Simulation summary

Compound & Space group & System & Theory & Remark & Result \\
\hline
RuMgLa2 & Cmcm & - & r2SCAN+rVV10 & - & ρλ along the worst axis 32.4 ×10⁻¹⁶ Ω m² \\
HfPS & P4/nmm & - & HSE06 hybrid DFT & doubtful: it includes the strain energy of another functional's geometry & ΔHf -1.28 eV per atom \\
Sn2CuCo & I-4m2 & - & DFT-LDA & - & V/N 15.8 Å^3/atom \\
Ir3Y5 & P4/ncc & Y 3d core level, reference: yttrium, in space group 194 & r2SCAN meta-GGA & - & core-electron binding energy (CEBE) measured from the Fermi level 155.90 eV; core-level binding energy shift 0.10 eV; initial-state contribution to the core-level shift -0.25 eV; core-level shift due to final-state effects 0.35 eV \\
Cd4CsSb3 & P4/mmm & - & r2SCAN+rVV10 & - & first-neighbor distance r(Cd–Sb) 2.87 Å; first-neighbor distance r(Cs–Sb) 3.99 Å \\
Rh2Cr & I4/mmm & - & r2SCAN meta-GGA & - & unscreened plasma frequency 5.27 eV; vF,rms 3.87 ×10⁵ m/s; ρλ 7.62 ×10⁻¹⁶ Ω m²; smallest intraband plasma frequency 3.59 eV; maximum plasma energy ħω_p 5.94 eV; resistivity–mean free path product along the best axis 6.26 ×10⁻¹⁶ Ω m² \\
VBaO3 & C2221 & - & HSE06 hybrid DFT & - & maximum magnitude of the atomic-sphere moment μ(V) 0.82 Bohr magnetons \\
P-3m1 BaMg2Bi2 (0001)/C2/m In2Ge2O7 (010) junction & - & - & r2SCAN+rVV10 & - & work per unit area to separate the interface into two free surfaces 1.98 J m-2; minimum atom–atom distance between film and substrate 1.89 Å \\
Ni9Ti2Zr & R-3m & - & r2SCAN meta-GGA & - & thermal pressure slope ∂Pth/∂T along a at 300 K 5.8 MPa/K; compressive thermal stress along b per unit temperature rise in a fixed cell at 300 K 5.8 MPa/K; compressive thermal stress along c per unit temperature rise in a fixed cell at 300 K 6.3 MPa/K \\
MgCa4Te5 & R-3m & - & DFT (PBEsol) & - & V/N 30.1 Å^3/atom \\
V2GaMnO8 & P-1 & - & r2SCAN+U, with HSE06's ε∞ & - & static dielectric constant κ 20.7 \\
Fe2Pt2O7 & Fd-3m & - & r2SCAN+U shifted to the HSE06 gap & - & long-wavelength limit of the optical refractive index n∞ 2.66; electronic contribution to the dielectric constant 7.10; index of refraction at 589 nm 2.84; direct optical absorption onset E_onset at 1 μm⁻¹ 3.14 eV; theoretical absorption edge offset above Eg 0.46 eV; direct optical absorption onset E_onset at 10 μm⁻¹ 3.41 eV \\
VSn2I6 & C2/m & - & HSE06 hybrid DFT & - & maximum magnitude of the atomic-sphere moment μ(V) 2.72 Bohr magnetons \\
arsenopyrite-type FeSbS & - & - & r2SCAN meta-GGA & - & root-mean-square displacement of Fe along one axis at 0 K 0.035 Å; root-mean-square displacement of Sb along one axis at 0 K 0.032 Å; root-mean-square displacement of S along one axis at 0 K 0.042 Å \\
CoMo2Nb3 & P4/mmm & - & HSE06 hybrid DFT & - & average DOS within approximately ±0.4 eV of the Fermi level 0.570 states/eV per atom \\
NbCu3Po4 & P-43m & - & r2SCAN+rVV10 & - & crystallographic density Dx 8.44 g/cm3; atomization energy per atom 3.69 eV per atom \\